DFT-PBEsol gives PuIr<sub>2</sub> in Fd-3m a current-weighted electron mean free path at room temperature of 1.1 nm and an unsigned degree of spin polarization of the electric current of 0.0 %.